Compound  Symmetry  Method  Remark  Result
Na₂Ni₂O₄I  P2/m, no. 10  DFT (r2SCAN)  -  unit cell volume (18 atoms) 264.6 Å³
Na₃TaS₄  R3c, no. 161  DFT-PBE  -  unit cell volume (hexagonal axes, Z = 6) 1148 Å³
MgHfPt₂SbAs  Fdd2, no. 43  DFT (r2SCAN)  -  unit cell volume (Z = 8) 967.1 Å³; volume per atom 20.15 Å³
LiMgCuBe₃  R3m, no. 160  DFT (r2SCAN)  -  unit cell volume (hexagonal axes, Z = 3) 207.4 Å³
Li₃SO₄F  P4̄3m, no. 215  DFT (r2SCAN)  -  unit cell volume (Z = 1) 90.81 Å³
In₂MoO₃  P3, no. 143  DFT (r2SCAN)  -  unit cell volume 820.8 Å³; number of formula units Z 9
Fe₃Co₂Ni  P4/mmm, no. 123  EAM (force field)  -  unit cell volume (6 atoms) 68.55 Å³
Mg5Y3  I4/mmm  DFT-PBEsol  -  unit cell volume 406.4 Å³; number of atoms in the cell 16; volume per atom 25.40 Å³
WCo₃Al₂  P4/mmm, no. 123  EAM (force field)  doubtful: it relaxed to a cell whose proportions differ from the given one's by over 8%  unit cell volume (Z = 1) 83.58 Å³
Sc₄Zr₃O₁₂  P1̄, no. 2  DFT (r2SCAN)  -  unit cell volume (Z = 2) 446.1 Å³; volume per atom 11.74 Å³
AgAuCuSn  P3m1  PET-MAD-S 1.6 (machine-learned potential)  -  unit cell volume (Z = 1) 72.36 Å³; volume per atom 18.09 Å³
HfZrSi₂O₈  Pmm2, no. 25  PET-OMat-S (machine-learned potential)  -  unit cell volume (12 atoms) 145.2 Å³; volume per atom 12.10 Å³